Simulation summary

r2SCAN+rVV10 predicts that lead monosulfide (PbS) (space group Cmcm) (at 2 GPa) has a strong-absorption edge at α = 10 × 10⁴ cm⁻¹ of 1.986 eV, a reflectance at 589 nm of 43.49 %, a n at 589 nm of 4.760, a n at 193 nm of 1.239 and an optical extinction coefficient at a wavelength of 193 nm of 2.053. Experimentally, PbS (Fm-3m) at ambient pressure has a refractive index of 4.29 (at 619.9 nm).
r2SCAN meta-GGA predicts that BaLaFeTiO6 (space group I-4) (remark: not the ground state) has a strong-absorption edge at α = 10 × 10⁴ cm⁻¹ of 2.562 eV, a reflectance at 589 nm of 22.38 %, a n at 589 nm of 2.793, an optical extinction coefficient at a wavelength of 589 nm of 0.073, a n at 193 nm of 1.890 and an optical extinction coefficient at a wavelength of 193 nm of 1.081.